Computed values

MnI2 in #164
functional: r²SCAN
unit cell volume (Z = 1): 106.6 Å³
volume per atom: 35.53 Å³